orthorhombic LaLu₃S₄F₄ [Imm2]
functional: PBEsol
static dielectric constant κ: 24.9

hexagonal TaBeB(0001) surface [P6₃/mmc]
functional: r²SCAN
surface energy per unit area: 3.97 J/m2

orthorhombic La₄O₄SeS₂ [Amm2]
functional: r2SCAN+rVV10
shear elastic modulus: 35 GPa
Young's modulus of elasticity: 92 GPa

cubic PtIn₂ [Fm3̄m]
functional: r²SCAN
density of electronic states g(E) within roughly 0.2 eV on either side of the Fermi level: 0.362 states/eV per atom
Fermi velocity averaged over the Fermi surface: 11.94 10⁵ m/s

tetragonal Cu₂FeInSe₄ [I4̄2m]
functional: r²SCAN
total magnetic moment per atom: 0.00 μB per atom

Sb(0001) on Ta-ended TaN(0001) (ε-TaN structure)
functional: r2SCAN+rVV10
interfacial work of separation: 3.21 J/m2
effective work of adhesion min(W_sep, 2γ_metal): 0.601 J/m2
contact angle: 0 degrees
interface spacing: 1.85 Å

tetragonal Ca₅Si₃(1 0 1) surface [I4/mcm], terminated by a half-occupied layer of Ca, with Ca and Si beneath
functional: r²SCAN
surface energy per unit area: 0.92 J/m2

tetragonal SrCu₆As₄ [I4/mmm]
functional: r²SCAN
formation energy: -0.26 eV atom⁻¹

orthorhombic PF₃ (phosphorus trifluoride) [Pnma], (0 0 1) facet
functional: r2SCAN+rVV10
surface ionization energy: 7.66 eV

Ca3Ag2Au9 [Immm]
functional: r²SCAN
D(E_F) with spin-orbit interaction: 0.26 per eV per atom

tetragonal Ca₃MgSe₄ [P4/mmm]
functional: r2SCAN+rVV10
avg. Bader charge (Ca): 1.49 e
avg. Bader charge (Mg): 1.69 e
avg. Bader charge (Se): -1.54 e

cubic SrLa₆Te₈ [Fm3̄m]
functional: r2SCAN+rVV10
D(E_F) with spin-orbit interaction: 0.35 per eV per atom